First-principles data

Th2OsI2 (No. 166) was studied in r²SCAN+rVV10, where its Th 6d partial density of states at the Fermi level per eV per Th atom equals 0.32, its Th 5f partial density of states at the Fermi level per eV per Th atom equals 0.077, its Os 5d partial density of states at the Fermi level per eV per Os atom equals 0.049 and its I 5p partial density of states at the Fermi level per eV per I atom equals 0.033.
Within DFT-HSE06, SrPu3Br8 (No. 166) is found to have a calculated smallest direct band-gap energy Eg,dir of 1.12 eV.
Na3Sr2PdO6 (No. 12) was studied in DFT-HSE06, where its max. abs. magnetic moment per Pd atom (within atomic spheres) equals 0.40 μ_B and its max. abs. magnetic moment per O atom (within atomic spheres) equals 0.16 μ_B.
YFe3 (No. 194) was studied in DFT-r2SCAN (remark: metallic, and in good metals electrons carry most of the heat), where its ratio of bulk modulus to shear modulus equals 2.04, its longitudinal elastic wave velocity (vl) equals 5.21 km s⁻¹, its shear sound velocity equals 2.84 km s⁻¹, its Debye sound velocity vD equals 3.16 km s⁻¹, its Debye temp. equals 376 K and its minimum lattice thermal conductivity κ_min equals 0.96 W/(m·K).